At the rigid-ion Morse (force field) level, MgO3Ti (I4/mcm) shows a unit cell volume of 211.9 Å³ and a number of atoms in the cell of 20. According to PBEsol, C4V5 (I4/m) has a unit cell volume (Z = 2) of 172.4 Å³ and a volume per atom of 9.580 Å³. According to PET-MAD-S 1.6 (machine-learned potential), rock-salt CdTe (Fm-3m) has a conventional cell volume of 225.8 Å³ and a number of formula units Z of 4. According to r²SCAN+rVV10, Br6Cu2Os (R-3) has a cell volume (hexagonal axes) of 661.8 Å³ and a number of formula units Z of 3. At the r2SCAN level, O2Zr (Pca21) (remark: doubtful: two programs disagree under PBEsol) shows a cell volume V (Z = 4) of 136.7 Å³. According to PBEsol, Mg2O8Sn3 (C2/m) has a unit cell volume (Z = 2) of 325.2 Å³. According to PBEsol, La2SeO5 (Aem2) has a cell volume (64 atoms) of 1047 Å³ and a volume per atom of 16.36 Å³. At the LDA level, MnFe2Pt4Ni5 (Pmm2) shows a conventional cell volume of 144.7 Å³ and a number of formula units Z of 1. At the PBEsol level, AsGeRu2Sr (Cm) (remark: doubtful: it relaxed to a cell whose proportions differ from the given one's by over 8%) shows a unit-cell volume of 561.8 Å³ and a number of atoms in the cell of 30. At the PBEsol level, Fe2InO (I41/amd) (remark: not the ground state) shows a unit-cell volume of 244.3 Å³ and a number of formula units Z of 4. According to MACE-MPA-0 (machine-learned potential), InN7Sc6 (C2/m) has a conventional cell volume (Z = 2) of 326.3 Å³. According to r2SCAN, Br2Cl4HfRb2 (I4/m) has a unit cell volume of 566.9 Å³, a number of formula units Z of 2 and a volume per atom of 31.50 Å³.